We ran r²SCAN+rVV10 on C6H2NF5 in #9 and found that its CV at 50 K is 41 J/(mol K), its CV at 100 K is 80 J/(mol K), its CV at 200 K is 141 J/(mol K), its CV at 298 K is 182 J/(mol K), its CV at 600 K is 258 J/(mol K) and its CV at 1000 K is 300 J/(mol K).
When Au6 Ga1 Zn8 in #148 is calculated with r2SCAN meta-GGA, the energy above the ground-state hull is 7 meV per atom, the cohesive energy is 2.55 eV per atom, the Fermi-level density of states is 0.26 per eV per atom, the bare linear specific-heat coefficient γb is 9.2 mJ/(mol K²), the ρ is 11.39 g cm⁻³ and the formation enthalpy with spin-orbit coupling is -0.222 eV per atom.